- Mg2Hg2Pb3GeAs8 (space group C2): DFT-PBEsol cell volume 903.1 Å³, number of atoms in the cell 32
- LiAlO2 (space group I4_1/amd): TPSS unit-cell volume 125.9 Å³, number of formula units Z 4
- In3As2P (space group P3m1): PET-OMAD-S (machine-learned potential) conventional cell volume 163.7 Å³, number of atoms in the cell 6
- La4TeSe3Cl4 (space group Fmm2): HSE06+D3(BJ) (remark: doubtful: it relaxed to a cell whose proportions differ from the given one's by over 8%) volume of the unit cell 1432 Å³, number of atoms in the cell 48
- Pb3(B3O7)(NO3) (space group Pnma): LAK cell volume V 950.0 Å³, number of atoms in the cell 68
- FeCo4Zn5 (space group P4/mmm): DFT-PBEsol (remark: doubtful: it relaxed to a cell whose proportions differ from the given one's by over 8%) unit cell volume 116.6 Å³, number of atoms in the cell 10
- TiNbCoAl3 (space group Amm2): DFT-PBEsol cell volume 175.4 Å³, number of formula units Z 2
- Al2CO (space group R-3m): DFT-r2SCAN volume of the unit cell (hexagonal axes, Z = 6) 237.6 Å³
- NiGe8As7Te20 (space group Cm): r2SCAN+rVV10 conventional cell volume (72 atoms) 1939 Å³
- MnBr2 (space group P-1): r2SCAN+U volume of the conventional unit cell (Z = 6) 518.0 Å³
- La2Mn3ZnGe4 (space group P-4m2): DFT-r2SCAN volume of the unit cell 196.9 Å³, number of atoms in the cell 10
- AgCu2Al (space group Pmmn): r2SCAN+rVV10 cell volume V 107.5 Å³, number of formula units Z 2